DFT results

According to rev-vdW-DF2, trigonal hafnium tantalum tin telluride HfTaSnTe6 (P3m1) has a unit-cell volume (9 atoms) of 267.2 Å³ and a volume per atom of 29.69 Å³.
According to HSE06, trigonal KTiIO6 (P312) has a unit-cell volume of 137.9 Å³ and a number of formula units Z of 1.